Simulation summary

Ir2Al2Si in P-3m1 / DFT-r2SCAN / interband ε2 at 3 eV 12 / interband ε2 at 5 eV 12
Ca2PdSi in Amm2 / DFT-r2SCAN / interband ε2 at 0.5 eV 9.6 / interband ε2 at 0.75 eV 7.2 / interband ε2 at 1 eV 7.5 / interband ε2 at 1.25 eV 12 / interband ε2 at 1.5 eV 17 / interband ε2 at 2 eV 14
Ce2Rh6P in Fm-3m / DFT-r2SCAN / interband ε2 at 3 eV 21 / interband ε2 at 5 eV 13
Pd8Zn2P in P4/mmm / DFT-r2SCAN / interband ε2 at 0.5 eV 79 / interband ε2 at 0.75 eV 38 / interband ε2 at 1 eV 31 / interband ε2 at 1.25 eV 31 / interband ε2 at 1.5 eV 30 / interband ε2 at 2 eV 22
La4GeSb2Te in P2/m / r²SCAN+rVV10 / interband ε2 at 0.5 eV 26 / interband ε2 at 0.75 eV 15 / interband ε2 at 1 eV 11 / interband ε2 at 1.25 eV 11 / interband ε2 at 1.5 eV 10 / interband ε2 at 2 eV 8.8
CoAuSn4 in P4/mmm / DFT-r2SCAN / interband ε2 at 0.5 eV 48 / interband ε2 at 0.75 eV 41 / interband ε2 at 1 eV 37 / interband ε2 at 1.25 eV 31 / interband ε2 at 1.5 eV 34 / interband ε2 at 2 eV 27
Zr2Zn2Al in P4/mbm / DFT-r2SCAN / interband ε2 at 3 eV 12 / interband ε2 at 5 eV 10
Nb4ZnGa in P4/mcc / DFT-r2SCAN / interband ε2 at 3 eV 16 / interband ε2 at 5 eV 9.8
ZrTi2O in Cmmm / DFT-r2SCAN / interband ε2 at 0.5 eV 35 / interband ε2 at 0.75 eV 29 / interband ε2 at 1 eV 27 / interband ε2 at 1.25 eV 29 / interband ε2 at 1.5 eV 29 / interband ε2 at 2 eV 25
C15b AuBe5 / DFT-r2SCAN / interband ε2 at 0.5 eV 0.00 / interband ε2 at 0.75 eV 0.00 / interband ε2 at 1 eV 1.0 / interband ε2 at 1.25 eV 3.6 / interband ε2 at 1.5 eV 5.4 / interband ε2 at 2 eV 8.1
Fe7Rh in Im-3m / DFT-r2SCAN / interband ε2 at 3 eV 14 / interband ε2 at 5 eV 6.0
Mg3Ir4Si in I4/mmm / DFT-r2SCAN / interband ε2 at 3 eV 12 / interband ε2 at 5 eV 6.3
Tb2MnGa6 in Fm-3m / DFT-r2SCAN / interband ε2 at 0.5 eV 32 / interband ε2 at 0.75 eV 32 / interband ε2 at 1 eV 26 / interband ε2 at 1.25 eV 23 / interband ε2 at 1.5 eV 24 / interband ε2 at 2 eV 26
DyCuSn in P63mc / DFT-r2SCAN / interband ε2 at 3 eV 12 / interband ε2 at 5 eV 9.6
Ba2Au3Zn6 in P-62m / DFT-r2SCAN / interband ε2 at 3 eV 8.0 / interband ε2 at 5 eV 4.8
LaYMo2C3 in Cm / DFT-r2SCAN / interband ε2 at 0.5 eV 44 / interband ε2 at 0.75 eV 32 / interband ε2 at 1 eV 20 / interband ε2 at 1.25 eV 17 / interband ε2 at 1.5 eV 15 / interband ε2 at 2 eV 13
Y2Cu2Al in Immm / DFT-r2SCAN / interband ε2 at 3 eV 5.2 / interband ε2 at 5 eV 7.1
Pd4Pt3 in C2/m / DFT-r2SCAN / interband ε2 at 3 eV 11 / interband ε2 at 5 eV 4.6
Cu2PtSi in Imm2 / DFT-r2SCAN / interband ε2 at 3 eV 11 / interband ε2 at 5 eV 7.3
MgTiNiPt in F-43m / DFT-r2SCAN / interband ε2 at 0.5 eV 159 / interband ε2 at 0.75 eV 97 / interband ε2 at 1 eV 35 / interband ε2 at 1.25 eV 23 / interband ε2 at 1.5 eV 21 / interband ε2 at 2 eV 19
YCo2RuC in P4/mmm / DFT-r2SCAN / interband ε2 at 0.5 eV 32 / interband ε2 at 0.75 eV 23 / interband ε2 at 1 eV 23 / interband ε2 at 1.25 eV 25 / interband ε2 at 1.5 eV 24 / interband ε2 at 2 eV 21
Sr4Ca3Sn3N2 in Cmmm / DFT-r2SCAN / interband ε2 at 3 eV 8.5 / interband ε2 at 5 eV 5.6
Pt3AgB in P-6m2 / DFT-r2SCAN / interband ε2 at 3 eV 12 / interband ε2 at 5 eV 6.8
VCrZn4 in F-43m / DFT-r2SCAN / interband ε2 at 3 eV 28 / interband ε2 at 5 eV 7.2